First-principles data

formula & symmetry & functional & result \\
\hline
orthorhombic YLaSi2 & Amm2 & r²SCAN & cell volume per atom 23.9 Å³ per atom \\
triclinic YNpO4(OH)2 & P-1 & r²SCAN & elastic stiffness constant C44 42.6 GPa; elastic stiffness constant C55 59.5 GPa; elastic stiffness constant C66 26.2 GPa; elastic stiffness constant C14 -18.9 GPa; elastic stiffness constant C15 -17.7 GPa; elastic stiffness constant C16 4.7 GPa \\
monoclinic Na2CeCdO4 & P2/m & r²SCAN & hole effective mass at 6° from [10−1] 1.6 mₑ; hole effective mass along b 4.4 mₑ; hole effective mass at 4° from [101] 5.7 mₑ \\
triclinic Sr8Al3 & P-1 & r²SCAN & average Sr Bader charge 1.10 e; average Al Bader charge -2.92 e \\
tetragonal CaZn2AlSi & I-4m2 & r²SCAN & DOS at EF 0.17 per eV per atom \\
hexagonal HfSn4Ta3S8 & P63/mmc & r²SCAN+rVV10 & rigidity modulus 31 GPa; Young's modulus E 81 GPa \\
tetragonal NaZnSb & P4/nmm & Boltzmann equation in the hybrid HSE06 & off-diagonal share of the lattice thermal conductivity at room temperature in an HSE06 BTE calculation 9.00 %; phonon ⟨Γ/ω⟩ at room temperature (HSE06, BTE) 4.10 % \\
monoclinic ordered Zr0.5Ti0.5Ni & P21/m & r²SCAN & bulk modulus K 154 GPa \\